Cu4GaLa (Cmmm); DFT-LDA; conventional cell volume: 183.0 Å³; number of formula units Z: 2
GaInN2 (R3m); CHGNet 0.3.0 (machine-learned potential); conventional cell volume (hexagonal axes): 166.0 Å³; number of atoms in the cell: 12